{"formula": "monoclinic Ti4V2Ga3", "sg": "C2/m", "xc": "r2SCAN with spin–orbit coupling", "orbital moments (spins along b, V) [μB]": -0.020}
{"formula": "Ni7Pt4", "sg": "P-1", "xc": "DFT (r2SCAN)", "volume [Å³ per atom]": 12.6}
{"formula": "TlSc3(BO3)4", "sg": "R32", "xc": "DFT (r2SCAN)", "rms displacement at 298 K (Tl, c) [Å]": 0.084, "rms displacement at 298 K (Tl, perpendicular to c) [Å]": 0.079, "rms displacement at 298 K (Sc, c) [Å]": 0.072, "rms displacement at 298 K (Sc, perpendicular to c) [Å]": 0.066, "rms displacement at 298 K (B, c) [Å]": 0.084, "rms displacement at 298 K (B, perpendicular to c) [Å]": 0.069}
{"formula": "rhombohedral AlSiS", "sg": "R-3m", "case": "4 GPa", "xc": "PBE0", "computed band gap [eV]": 1.96}
{"formula": "tetragonal Ta4CoP", "sg": "P4/mcc", "xc": "DFT (r2SCAN)", "superconducting gap [meV]": 0.030, "London penetration depth [nm]": 120, "coherence length [nm]": 1200, "Sommerfeld coefficient with phonon enhancement [mJ/(K² mol of formula units)]": 8.1, "states of both spins at Fermi level [per eV per atom]": 0.41, "plasma energy [eV]": 2.0}
{"formula": "orthorhombic Y3InTe2", "sg": "Immm", "xc": "r2SCAN+rVV10", "magnetic moment [μB per atom]": 0.00}
{"formula": "tetragonal CsNaAu", "sg": "I4/mmm", "xc": "DFT (r2SCAN)", "electrons per atom (filled shells, Cs 5p)": 6.0, "band centre from the Fermi level (filled shells, Cs 5p) [eV]": -10.81, "electrons per atom (filled shells, Au 5d)": 9.9, "band centre from the Fermi level (filled shells, Au 5d) [eV]": -4.07}
{"formula": "Zr2PtS2Se4", "sg": "P3m1", "xc": "r2SCAN+rVV10", "computed band gap [eV]": 0.39}